crystal, functional, Raman efficiency dS/dΩ of the most intense line [×10⁻⁹ per cm per sr], Raman efficiency (total) [×10⁻⁹ per cm per sr]
L12 Cu3Au, r2SCAN meta-GGA, 0, 0